{"compound": "niobium disulfide (NbS₂)", "space_group": "No. 166", "system": "+2.4% biaxial strain in the (0001) plane", "method": "PBEsol+DMFT", "electronic specific heat coefficient [mJ/(mol K²)]": 6.171, "expt.": "unstrained NbS2 (phase not stated): Sommerfeld coefficient = 10.71 mJ/(mol K²)"}